HfPd3 intermetallic (space group No. 221) by r²SCAN → cell volume V (4 atoms) 63.08 Å³
Zn3Pb5S8 (zinc lead sulfide) (space group No. 6) by PET-OMAD-S (machine-learned potential) → unit cell volume (Z = 1) 414.4 Å³
PbVSe3 (lead vanadium selenide) (space group No. 194) by PBE → volume of the unit cell 234.2 Å³, number of atoms in the cell 10, volume per atom 23.42 Å³
MgSn2Bi2 intermetallic (space group No. 36) by HSE06 → unit-cell volume 593.1 Å³, number of formula units Z 4
Ge1 Pb3 Te4 (space group No. 123) by LAK → volume of the unit cell 284.7 Å³, number of atoms in the cell 8, volume per atom 35.59 Å³
Mn8CoGa intermetallic (space group No. 7) by r²SCAN → cell volume V 280.4 Å³, number of formula units Z 2, volume per atom 14.02 Å³
ZnAl2Se4 (space group I-4) by r²SCAN → conventional cell volume (14 atoms) 338.4 Å³
HfIrCu4 (space group F-43m) by LDA → volume of the unit cell (Z = 4) 301.3 Å³
Pd2Cd3In3 intermetallic (space group No. 38) by PET-OMat-S (machine-learned potential) → unit-cell volume 343.0 Å³, number of atoms in the cell 16
Ga8 S3 Se5 (space group No. 8) by r2SCAN+D3(BJ) → cell volume V 749.9 Å³, number of formula units Z 2
Ag3 Al4 In2 Li3 Se12 (space group No. 82) by MACE-MPA-0 (machine-learned potential) → unit cell volume (48 atoms) 1232 Å³
WCuAl intermetallic (space group No. 129) by BEEF-vdW → volume of the conventional unit cell 87.76 Å³, number of atoms in the cell 6